{"formula": "Ta2HS4", "sg": "P-6m2, no. 187", "xc": "r²SCAN+rVV10", "theoretical density [g/cc]": 6.82, "energy relative to competing phases [meV atom⁻¹]": 2, "energy of cohesion [eV/atom]": 5.57, "DOS at the Fermi level [per eV per atom]": 0.26}
{"formula": "zirconium tungsten boride ZrW2B4", "sg": "Immm, no. 71", "xc": "PBEsol", "volume [Å3/atom]": 10.1}
{"formula": "Hg3BiSe4Cl", "sg": "P63mc, no. 186", "xc": "r²SCAN+D4", "theoretical density [g/cc]": 7.66, "energy relative to competing phases [meV atom⁻¹]": 45}
{"formula": "Ra2SrUO6", "sg": "P21/c", "xc": "HSE06", "calculated VBM–CBM gap [eV]": 4.17}
{"formula": "wurtzite BP", "sg": "P63mc", "case": "+2% biaxial strain in the (0001) plane", "xc": "GFN1-xTB (tight binding)", "lowest q = 0 optical phonon frequency ν_opt (minus sign if imaginary) [cm^-1]": 190.6}
{"formula": "lanthanum actinium oxide LaAcO3", "sg": "P3m1, no. 156", "xc": "r2SCAN", "optical dielectric constant": 4.31, "lowest Γ-point optical vibrational wavenumber [cm^-1]": 90, "maximum phonon frequency ω_max at Γ (with NAC) [cm^-1]": 536}
{"formula": "ordered ZnS0.5Te0.5", "sg": "P-4m2, no. 115", "xc": "PBEsol", "theoretical density [g/cc]": 5.166, "mean NN distance [Å]": 2.426, "a-axis lattice constant [Å]": 4.051, "lattice constant c [Å]": 5.688, "⟨dNN⟩ (Zn site, 4-fold coordination) [Å]": 2.480}
{"formula": "cesium indium oxide CsInO2", "sg": "I-42d, no. 122", "xc": "r2SCAN", "clamped-ion permittivity ε∞ computed with the r2SCAN functional": 3.57}
{"formula": "lead iron tungsten oxide Pb2FeWO6", "sg": "Pnma, no. 62", "xc": "r²SCAN+U+rVV10", "calculated direct band gap [eV]": 1.75}
{"formula": "VTi2CN2", "sg": "P3m1, no. 156", "xc": "PBE", "density of states within about 0.2 eV of the Fermi energy [states/eV per atom]": 0.444}
{"formula": "Na3TaTe4", "sg": "P-43m", "xc": "r2SCAN", "net magnetization [μ_B/atom]": 0.00}
{"formula": "niobium oxynitride (NbON)", "sg": "I41md, no. 109", "xc": "DD-r²SCANH with spin-orbit coupling", "offset of the lowest direct gap above the band gap computed with DD-r²SCANH [eV]": 0.39}
{"formula": "ordered Li2GeI3.5Br0.5", "sg": "Pm, no. 6", "xc": "HSE06", "calculated direct band gap [eV]": 1.84, "calculated electronic band gap Eg with SOC included [eV]": 1.73}
{"formula": "Gd8C8Br3", "sg": "Pmm2, no. 25", "xc": "r2SCAN", "theoretical density [g/cc]": 6.89, "energy of cohesion [eV/atom]": 5.89, "DOS at the Fermi level [per eV per atom]": 0.24}
{"formula": "URu3C", "sg": "Pm-3m", "case": "wavelength: 633, thickness: 10", "xc": "PBEsol", "lowest principal plasma energy [eV]": 3.78, "ratio of the second-largest to the largest principal plasma energy": 1, "reflectance R at λ = 633 nm [%]": 52, "plasmonic quality factor −ε1/ε2 at 633 nm": 0.00, "CIELAB lightness": 79, "CIELAB red–green component": -2}
{"formula": "V2WCN2", "sg": "P3m1", "xc": "PBEsol", "remark": "without LO-TO splitting", "ω_max(Γ) [cm^-1]": 739}
{"formula": "PdLuBC", "sg": "P4/nmm, no. 129", "xc": "a learned potential, quasi-harmonic to first order, on a structure that the potential relaxed and DFT didn't", "direction-averaged linear CTE at 300 K (MLIP) [×10⁻⁶ K⁻¹]": 8.6, "average coefficient of linear thermal expansion between 300 and 1000 K from a machine-learned interatomic potential [×10⁻⁶ K⁻¹]": 9.6, "Grüneisen γ (300 K, ML potential)": 1.70, "thermal pressure coefficient at 300 K from a machine-learning potential [MPa/K]": 4.34, "lattice thermal expansion coefficient (1/a)(da/dT) at 300 K with an ML potential [×10⁻⁶ K⁻¹]": 10.6, "b-axis CTE at 300 K (ML potential) [×10⁻⁶ K⁻¹]": 10.6}
{"formula": "magnesium molybdenum nitride MgMoN2", "sg": "P63/mmc, no. 194", "case": "+1% equibiaxial strain in (0001)", "xc": "PBEsol", "lowest q = 0 optical phonon frequency ν_opt (minus sign if imaginary) [cm^-1]": 119.8, "mean κ_lat (T = 300 K) [W/m·K]": 47.19, "phonon thermal conductivity perpendicular to the c-axis at 300 K [W/m·K]": 58.02, "c-axis component of the lattice thermal conductivity tensor at 300 K [W/m·K]": 25.53, "orientation-averaged phonon thermal conductivity at 300 K for isotopically pure material [W/m·K]": 56.73}
{"formula": "Fe3OHF5", "sg": "P1, no. 1", "xc": "r²SCAN+U", "volume [Å3/atom]": 11.5}
{"formula": "GaCBr", "case": "sheet, two layers, parallel, Br over C", "xc": "PBE+D3(BJ)", "interlayer binding energy of the bilayer [J m⁻²]": 0.288}
{"formula": "P4O7S", "sg": "P21/m, no. 11", "xc": "r²SCAN+rVV10", "net magnetization [μ_B/atom]": 0.00}
{"formula": "strontium lead iodide SrPbI4", "sg": "P2/c, no. 13", "xc": "HSE06", "calculated direct band gap [eV]": 3.62}
{"formula": "orthoferrite TbFeO3", "xc": "r²SCAN linear response, Monte Carlo", "Néel temperature from linear-response theory [K]": 615, "experiment": "Néel temperature 647 K (orthoferrite)"}
{"formula": "LaInSb2", "sg": "P4/nmm", "xc": "r2SCAN", "calculated VBM–CBM gap [eV]": 0.00}